Computed values

Crystal & Space group & Functional & Remark & Result \\
\hline
VSSe & P6$_3$mc, hexagonal & r2SCAN+D3(BJ) & other calculations of this phase find no net moment & total spin moment 1.03 μB per formula unit \\
thorium ruthenium silicide ThRuSi & P4/nmm, tetragonal & PBE & - & net moment m per formula unit 0.13 μ_B \\
Ag-Zn-In compound Ag$_6$ZnIn$_2$ & Cmcm, orthorhombic & r²SCAN & - & total spin moment per formula unit 0.00 μB \\
γ′-Ni$_3$Al & - & PBEsol & - & total magnetic moment per formula unit 0.70 μB \\
Y12Co6Bi & Im-3 & r²SCAN & - & total magnetic moment 1.09 μB/formula unit \\
double perovskite Ca$_3$OsO$_6$ & - & r²SCAN & the magnetic order is undecided & net magnetic moment 2.0 μB/formula unit \\
Heusler FeCo$_2$Ge & Fm$\bar{3}$m, cubic & EV93 & - & magnetic moment 5.78 μB/formula unit \\
strontium chromium fluoride SrCrF$_5$ & C2/c, monoclinic & r2SCAN+U & - & net moment 0.00 μB/formula unit \\
KNbAs2O8 & P21/c & r²SCAN & - & magnetic moment 0.00 μB per formula unit \\
manganese nickel nitride Mn$_2$Ni$_2$N & Cmmm, orthorhombic & PBEsol & another spin order may be lower & total magnetic moment 5.81 μB per formula unit \\
In2SiSe4 & I222 & r2SCAN+rVV10 & - & total spin moment 0.00 μB/formula unit \\
lanthanum bismuth oxide LaBiO$_4$ & C2/c, monoclinic & r²SCAN & - & net magnetic moment 0.00 μB/formula unit \\